{"formula": "Ca2SeAt2", "sg": "#166", "xc": "r²SCAN+rVV10", "volume per atom [A^3/atom]": 35}
{"formula": "IrInGa", "sg": "#189", "xc": "DFT-r2SCAN", "interband part of Im ε(ω) at a photon energy of 3 eV": 11, "interband part of Im ε(ω) at a photon energy of 5 eV": 9.1}